Computed values

PdSiF$_{6}$ (R-3, rhombohedral) by r2SCAN → Curie point temperature 3.6 K, T$_{ord}$ (mean field) 4.7 K, paramagnetic Curie temperature θ$_{p}$ 4.7 K, total magnon bandwidth W$_{mag}$ 1.7 meV, quadratic spin-wave dispersion coefficient 4.7 meV Å², magnetic exchange stiffness (A$_{ex}$) 0.04 pJ/m
Ne$_{63}$Br (Fm-3m, cubic) by rev-vdW-DF2 → mean atomic volume 23 A^3/atom
LaPd2Bi2 (P4/nmm) by r2SCAN+rVV10 → 5d orbital population per La atom (occupied states) 2.0, centroid of the occupied La 5d PDOS (E$_{F}$ = 0) -2.25 eV, 4f orbital population per La atom (occupied states) 0.2, centroid of the occupied La 4f PDOS (E$_{F}$ = 0) -1.62 eV, 4d orbital population per Pd atom (occupied states) 9.4, centroid of the occupied Pd 4d PDOS (E$_{F}$ = 0) -3.28 eV
Y$_{2}$Ga (I4/mmm, tetragonal) by PBEsol → elastic constant C$_{13}$ 47.80 GPa, elastic constant C$_{33}$ 84.25 GPa, elastic constant C$_{44}$ 47.01 GPa, direction-averaged ω$_{p}$ 3.063 eV, in-plane Drude plasma frequency 3.490 eV, Drude ħω_p (c-axis component) 1.946 eV
MgZr$_{2}$Ir$_{9}$ (P4/mmm, tetragonal) by r2SCAN → N(E$_{F}$) with SOC 0.92 per eV per atom, binding energy per atom relative to free atoms (SOC included) 6.43 eV per atom
TaRhAl (Imma, orthorhombic) by MACE-MPA-0 (machine-learned potential) → min. optical phonon freq. at Γ (imag. as negative) 57.89 cm⁻¹
HfZr4Zn3 (P4/mmm) by r2SCAN → computed bandgap energy 0.0 eV
magnesium aluminate spinel, $\mathrm{Li_{Mg}}$ by DD-RSH-CAM (remark: further charges may be stable) → acceptor ionization energy (0/-1) 2.65 eV, charge-state transition level (0/-1) under the CBM 6.65 eV
Co$_{2}$HTeO$_{6}$ (P1, triclinic) by r2SCAN+U → energy offset ΔE to the next same-spin valence band 0.03 eV
HfFeIr (Imma, orthorhombic) by r2SCAN → magnitude of the spin contribution to the hafnium magnetic moment in the presence of SOC 0.19 Bohr magnetons, magnitude of the spin contribution to the iron magnetic moment in the presence of SOC 2.75 Bohr magnetons, magnitude of the spin contribution to the iridium magnetic moment in the presence of SOC 0.26 Bohr magnetons, total spin moment (SOC included) 2.63 μB per formula unit
CrFePt2 (C2/m) by PBEsol → mass per unit volume 15.72 g cm⁻³, average nearest-neighbor distance 2.571 Å, lattice constant a 8.530 Å, lattice parameter b 10.62 Å, lattice parameter c 6.269 Å, lattice angle β of the conventional cell 132.2 deg
La$_{6}$Ga$_{11}$TaO$_{28}$ (C2, monoclinic) by r2SCAN → E$_{hull}$ 2 meV/atom, cohesive energy 5.84 eV per atom, mass per unit volume 6.13 g cm⁻³, E$_{form}$ (SOC) -2.750 eV per atom; vs measured: La3Ta0.5Ga5.5O14 (alloy, langasite type, P321): density = 6.12 g/cm³ (single crystal, 298 K)
Gd$_{2}$Pd$_{3}$PtSn$_{2}$ (P3m1, trigonal) by r2SCAN → N(E$_{F}$) with SOC 0.48 per eV per atom
Ti–O glass (33.3 at.% Ti and 66.7 at.% O), $\mathrm{Pt_{i}}$ by HSE06 (remark: this method missed its lab check; a learned potential made the glass; only 3 of 6 sites gave a value) → SD of vertical charge transition level from E$_{VBM}$ across defect sites (q: +1 → 0) 0.30 eV
AgInSeTe (R3m, rhombohedral), +1.2% biaxial strain parallel to (0001) by HSE06 (remark: doubtful) → ⟨v$_{F}$⟩ 4.000 10⁵ m/s
HfZr$_{2}$N (C2, monoclinic) by r2SCAN+SOC → mean atomic volume 18 A^3/atom
Dy$_{2}$Cu(SO$_{4}$)$_{2}$(TeO$_{3}$)$_{2}$ (P-1, triclinic), absolute temperature 600 K by r2SCAN → lattice thermal conductivity (κ$_{l}$) along [100] 1.6 W m⁻¹ K⁻¹, κ$_{L}$ along b 1.1 W m⁻¹ K⁻¹, κ$_{L}$ along c 1.2 W m⁻¹ K⁻¹
HfZrNiCo (F-43m), on the lattice of HfZrRuCo by PBEsol → Debye temperature from elastic constants 259.5 K
AlSb(110) [F-43m] on top of Sr$_{3}$BiN(110) [Pm-3m] by r2SCAN+rVV10 with HSE06 band edges → band offset CBM(AlSb) − CBM(Sr$_{3}$BiN) 0.42 eV
TiVMnCo (P4mm, tetragonal) by r2SCAN + SOC → titanium orbital moment m$_{orb}$ for S ∥ c 0.002 Bohr magnetons, vanadium orbital moment m$_{orb}$ for S ∥ c -0.004 Bohr magnetons, manganese orbital moment m$_{orb}$ for S ∥ c 0.003 Bohr magnetons, cobalt orbital moment m$_{orb}$ for S ∥ c 0.036 Bohr magnetons, Ti orbital moment for magnetization along the a axis 0.003 Bohr magnetons, V orbital moment for magnetization along the a axis -0.003 Bohr magnetons
Na3MnIn3Br8 (R-3m) by r2SCAN+U+rVV10 → E$_{hull}$ 50 meV/atom, mass per unit volume 3.93 g cm⁻³
ordered Cd$_{0.25}$Zn$_{0.75}$WO$_{4}$ (P2, monoclinic) by PBEsol → min. optical phonon freq. at Γ (imag. as negative) 69.19 cm⁻¹, mean high-frequency relative permittivity 5.328, long-wavelength index of refraction (isotropic average) 2.308
Ba$_{4}$PbSeBr$_{2}$ (P2/m, monoclinic) by r2SCAN+rVV10 → N(E$_{F}$) with SOC 0.27 per eV per atom
Ca2NpMoO6 (P21/c) by r2SCAN+U → magnetic moment at the Np site 1.98 Bohr magnetons, magnetic moment at the Mo site 1.68 Bohr magnetons